Calculated properties

## NH4Cl3 [P-42m]
optB86b-vdW results
E$_f$: -0.53 eV atom⁻¹

## Nb$_3$Si$_2$ [P4/mbm]
r²SCAN+rVV10 results
E$_f$: -0.72 eV atom⁻¹

## LiRh$_2$AgBi$_2$ [P-3m1]
DFT (PBE) results
E$_f$: -0.14 eV atom⁻¹

## LiFe$_2$F$_6$ [R3]
DFT (r2SCAN) results
E$_f$: -2.67 eV atom⁻¹

## Cu$_2$Mn$_3$O$_8$ [C2/m]
DFT (r2SCAN) results
E$_f$: -1.50 eV atom⁻¹

## CoF$_3$ [C2/m]
PBE+U results
E$_f$: -2.15 eV atom⁻¹
experimental value: CoF3 (R-3c): formation enthalpy -193.8 kcal/mol (298 K)

## Ba2InAlO5 [P63/mmc]
DFT (r2SCAN) results
E$_f$: -2.79 eV atom⁻¹

## LiTlMnF$_6$ [P312]
r²SCAN+U results
E$_f$: -2.60 eV atom⁻¹

## RbZnAlP$_2$ [I-4m2]
DFT (r2SCAN) results
E$_f$: -0.65 eV atom⁻¹

## AuGaSn [P2$_1$3]
r²SCAN+rVV10 results
E$_f$: -0.06 eV atom⁻¹

## Rb2CrS4 [C2/m]
DFT (PBE) results
E$_f$: -0.85 eV atom⁻¹

## HfSiSe [P4/nmm]
DFT (PBE) results
E$_f$: -0.99 eV atom⁻¹

## CsCl-type CsBr [Pm-3m]
DFT (r2SCAN) results
E$_f$: -2.03 eV atom⁻¹
experimental value: formation enthalpy -394.4 kJ/mol, or -2.044 eV/atom (CsCl type, 298 K)

## Na2LiBr3 [Cmc21]
DFT (PBE) results
E$_f$: -1.56 eV atom⁻¹

## LaAcO2 [P4/mmm]
DFT (r2SCAN) results
E$_f$: -2.91 eV atom⁻¹

## ThAu2 [P6/mmm]
DFT (r2SCAN) results
E$_f$: -0.78 eV atom⁻¹